DFT results

[DFT-PBEsol] Ni (space group Fm-3m): mean current spin polarization ⟨P⟩ (e-ph scattering only) = 73 %, phonon-limited current spin polarization P, maximized over direction = 73 %, magnitude of the average transport spin polarization (electron–phonon scattering only) = 73 %, phonon-limited electrical resistivity at 300 K in the lowest-resistivity direction = 1.70 uOhm cm